1. GeBiSbSe4 [I-4m2]: LAK cell volume 403.2 Å³, number of formula units Z 2
2. tetragonal Ga4GeSb2Te [I-42m, No. 121]: PBEsol unit cell volume (16 atoms) 438.8 Å³
3. cubic KIn6 [Pm-3m, No. 221]: N12 cell volume V (Z = 1) 330.8 Å³
4. C7BrF4N [Pna21]: r2SCAN+D3(BJ)+SOC unit cell volume (52 atoms) 721.8 Å³
5. tetragonal PbAl2Te4 [P4/nbm, No. 125]: r2SCAN+rVV10 conventional cell volume 447.9 Å³, number of atoms in the cell 14, volume per atom 31.99 Å³
6. trigonal Ge4SnC3 [P3m1, No. 156]: PET-OMat-S (machine-learned potential) unit cell volume 128.9 Å³, number of atoms in the cell 8
7. rhombohedral K4FeTe3O12 [R-3m, No. 166]: r²SCAN unit-cell volume (hexagonal axes, Z = 6) 1613 Å³, volume per atom 13.44 Å³
8. rhombohedral Cu2TeI6 [R-3, No. 148]: PET-OMat-S+D3(BJ) (machine-learned potential) volume of the conventional unit cell (hexagonal axes, 27 atoms) 912.4 Å³
9. Pd2NiSn [P4/nmm]: PET-OMat-S (machine-learned potential) unit cell volume (Z = 2) 122.3 Å³, volume per atom 15.29 Å³
10. MoPd3Si5 [P3m1]: r2SCAN+rVV10 unit cell volume (9 atoms) 144.2 Å³
11. tetragonal Ga3SbAs2 [I-4m2, No. 119]: HSE06 conventional cell volume 298.4 Å³, number of formula units Z 2
12. Ga4SiGe3P4 [Cm]: r²SCAN volume of the unit cell 501.7 Å³, number of atoms in the cell 24
13. trigonal Sc3Au2Cu [P-3m1, No. 164]: HISS unit cell volume (Z = 2) 226.3 Å³
14. Sr2CdBi2 [Cmc21]: r2SCAN+D3(BJ)-ATM+SOC volume of the conventional unit cell (Z = 4) 698.8 Å³
15. Sr3In2Sn2 [C2/m]: r²SCAN unit cell volume (Z = 2) 477.8 Å³
16. Ti2AgAl3 [Cmmm]: r²SCAN cell volume 192.5 Å³, number of formula units Z 2
17. tetragonal PdAuAl2 [P4/mmm, No. 123]: r²SCAN unit cell volume (Z = 1) 60.24 Å³
18. monoclinic Mg2La2CuAgP4 [Cm, No. 8]: PET-OMAD-S (machine-learned potential) unit cell volume (20 atoms) 412.3 Å³
19. Cs2Nd2Se3S [R-3m]: r2SCAN+rVV10 unit-cell volume (hexagonal axes, 48 atoms) 1602 Å³
20. triclinic Li3Mn2Sb3O12 [P1, No. 1]: r2SCAN+U unit cell volume (20 atoms) 221.4 Å³
21. hexagonal WC (tungsten monocarbide) [P6_3mc, No. 186]: PBEsol unit cell volume (Z = 2) 49.56 Å³, volume per atom 12.39 Å³
22. HfZr2TiN2 [Amm2]: r²SCAN unit-cell volume (12 atoms) 179.8 Å³
23. tetragonal La3LuCo4Si4 [I4mm, No. 107]: PET-OMat-S (machine-learned potential) volume of the conventional unit cell 485.7 Å³, number of atoms in the cell 24, volume per atom 20.24 Å³
24. CaMnF6 [C2/m]: r²SCAN cell volume 242.4 Å³, number of formula units Z 2, volume per atom 15.15 Å³
25. tetragonal Ta3In [P4/mmm, No. 123]: PET-OMAD-S (machine-learned potential) unit cell volume (Z = 1) 73.57 Å³, volume per atom 18.39 Å³
26. orthorhombic LiVSiO4 [Pnma, No. 62]: HSE06 unit-cell volume 276.6 Å³, number of formula units Z 4
27. tetragonal CdBe3Te4 [P-4m2, No. 115]: r²SCAN unit cell volume 204.0 Å³, number of formula units Z 1, volume per atom 25.50 Å³
28. MgLu2O4 [Fd-3m]: r²SCAN cell volume (56 atoms) 756.5 Å³
29. orthorhombic triiron boride: r²SCAN unit cell volume 158.6 Å³, number of formula units Z 4
30. KAg2PS4 [I-42m]: r²SCAN unit cell volume (16 atoms) 362.7 Å³, volume per atom 22.67 Å³
31. h-scandium(III) nitride: PBEsol unit cell volume (4 atoms) 52.79 Å³
32. monoclinic NbMoCo [Cm, No. 8]: r²SCAN volume of the unit cell 352.0 Å³, number of formula units Z 8